1. YPtSb (110) [F-43m] covered by Ru (0001) [P63/mmc]: r²SCAN+rVV10 with HSE06 band edges (remark: this method failed a lab check: a barrier's change between two metals on one substrate) electron injection barrier 0.68 eV, hole injection barrier -0.03 eV
2. Mn2Ga2S5 [P-3m1, no. 164]: r²SCAN+rVV10 exfoliation energy 17.0 meV/Å^2, exfoliation energy without dispersion correction 2.97 meV/Å^2
3. SrZn2AsN [Cmcm, no. 63]: DFT-r2SCAN splitting of the top two valence bands 0.14 eV
4. TiTaSi2Sb2 [P4mm, no. 99]: DFT-r2SCAN single-crystal elastic constant C11 240 GPa, single-crystal elastic constant C12 77.2 GPa, single-crystal elastic constant C13 74.6 GPa, single-crystal elastic constant C33 247 GPa, single-crystal elastic constant C44 114 GPa, single-crystal elastic constant C66 129 GPa
5. La4PSe3 [I4/mmm, no. 139], +2.25% biaxial strain in the (001) plane: DFT-r2SCAN cell parameter a 6.231 Å, unit-cell parameter c 12.13 Å, ρ 5.809 g cm⁻³, mean NN distance 3.001 Å, shortest Se–neighbor distance in the first coordination shell 3.032 Å, largest Se–ligand distance in the first coordination shell 3.144 Å
6. SrBi2ScO6 [R3, no. 146]: DFT-r2SCAN logarithmic derivative of the magnetic moment with respect to volume -0.08, inverse volume compressibility 108 GPa
7. Cs4AsBr [C2/c, no. 15]: r²SCAN+rVV10 absolute value of the nuclear quadrupole coupling constant of bromine 29.9 MHz, highest ν_NQR(Br) 15.1 MHz
8. CuBC4N4 [P-43m, no. 215], +2.4% biaxial strain in the (111) plane: DFT-HSE06 calculated VBM–CBM gap 4.76 eV
9. BaSrLa2Zn4Si4 [C2/m, no. 12]: DFT-HSE06 calculated VBM–CBM gap 0.00 eV
10. Co8Pd [I4/mmm]: DFT-r2SCAN max. atomic moment 2.00 μB, saturation magnetization 1.75 T, absolute value of the spin polarization at EF 58 %, energy advantage of parallel spin alignment over the best alternative arrangement 250 meV per magnetic atom
11. Ba5B4O10F2 [C2/c, no. 15]: DFT-r2SCAN 1D u_rms(Ba) at 298 K 0.101 Å, 1D u_rms(B) at 298 K 0.094 Å, 1D u_rms(O) at 298 K 0.124 Å, 1D u_rms(F) at 298 K 0.128 Å
12. Ga5AlP4Bi2 [Pmm2]: PBEsol+D3(BJ) DOS near EF (about ±0.4 eV) 0.065 states/eV per atom